{"formula": "In2Te", "sg": "P-3m1, No. 164", "experiment": "In2Te (phase not stated): density 6.47 g/cm³", "xc": "HSE06+D3", "mass density [g/cm^3]": 6.91, "ΔE vs. competing phases [meV per atom]": 45}
{"formula": "AlAu2Cu9", "sg": "P-3m1, No. 164", "xc": "EAM (force field)", "lowest Γ-point phonon frequency excluding acoustic modes (imaginary reported as negative) [cm^-1]": 53.16}
{"formula": "I-42d AgInTe2(110)/P-4m2 CdZnTe2(112) [zincblende (110)] junction, fit 2", "xc": "r²SCAN+rVV10 with dielectric-dependent hybrid r²SCAN band edges", "remark": "not checked against measurements", "valence band offset ΔEv (positive if lower in CdZnTe2) [eV]": 0.28, "conduction band offset ΔEc (positive if lower in CdZnTe2) [eV]": -0.61}
{"formula": "RbScS2", "sg": "P63/mmc", "xc": "rev-vdW-DF2", "lowest Γ-point phonon frequency excluding acoustic modes (imaginary reported as negative) [cm^-1]": 66.51}